HISS gives PtPd₂V (P4/mmm) a volume of the unit cell of 59.31 Å³ and a number of atoms in the cell of 4. CHGNet 0.3.0 (machine-learned potential) gives cubic lead titanate a volume of the unit cell (5 atoms) of 62.82 Å³ and a volume per atom of 12.56 Å³. GAM predicts that PbSrCrSnO6 (F-43m) has a volume of the unit cell of 522.5 Å³, a number of atoms in the cell of 40 and a volume per atom of 13.06 Å³. HSE06 gives AlInCaCl₄F₂ (C2) a volume of the unit cell (Z = 2) of 459.1 Å³.